First-principles data

compound & functional & remark & result \\
\hline
MoTe$_2$(001) [P2$_1$/m] contact to YOF(01-12) [R-3m] & r2SCAN+rVV10 with HSE06 band edges & this method failed a lab check: a barrier's change between two metals on one substrate & n-type Schottky barrier height 3.65 eV; p-type Schottky barrier height 3.01 eV \\
Cmcm CrB(010) on R3m InGaZnO4(11-20) & r2SCAN+rVV10 with HSE06 band edges & this method failed a lab check: a barrier's change between two metals on one substrate & n-type Schottky barrier height 0.07 eV; p-type Schottky barrier height 2.92 eV \\
Pm-3m YZn(110) on P-3m1 CaO2H2(0001) & r2SCAN+rVV10 with HSE06 band edges & this method failed a lab check: a barrier's change between two metals on one substrate & n-type Schottky barrier height 0.770 eV; p-type Schottky barrier height 5.37 eV \\
LaPb$_3$(100) [Pm-3m] contact to ScN(100) [Fm-3m] & r2SCAN+rVV10 with HSE06 band edges & this method failed a lab check: a barrier's change between two metals on one substrate & n-type Schottky barrier height -0.07 eV; p-type Schottky barrier height 0.99 eV \\
Pt3Ga on GaN(10-10) & r2SCAN with HSE06 band edges & this method failed its lab check & n-type Schottky barrier height 1.25 eV; p-type Schottky barrier height 1.90 eV \\
1L WSe$_2$ with an a-HfO$_{1.71}$N$_{0.19}$ overlayer & r2SCAN with hybrid band edges & a learned potential made the glass; this method failed its lab check & electron barrier height 1.568 eV; hole barrier height 1.964 eV \\
Pd(100) [Fm-3m] contact to Bi$_2$GeO$_5$(100) [Cmc2$_1$], coincidence cell 2 & r2SCAN+rVV10 with HSE06 band edges & this method failed a lab check: a barrier's change between two metals on one substrate & n-type Schottky barrier height 0.842 eV; p-type Schottky barrier height 2.69 eV \\
CoSi(111) [P2$_1$3] contact to Ag$_3$PS$_4$(110) [Pmn2$_1$] & r2SCAN+rVV10 with HSE06 band edges & this method failed a lab check: a barrier's change between two metals on one substrate & n-type Schottky barrier height 1.02 eV; p-type Schottky barrier height 1.27 eV \\